Computed values

GdScTe2 (space group No. 166)
functional: GGA-PBEsol
unit cell volume (hexagonal axes): 320.6 Å³
number of atoms in the cell: 12